{"formula": "rhombohedral titanium(I) fluoride (TiF)", "sg": "R-3m", "xc": "r2SCAN+U+rVV10", "shortest distance between atoms in adjacent layers [Å]": 2.86}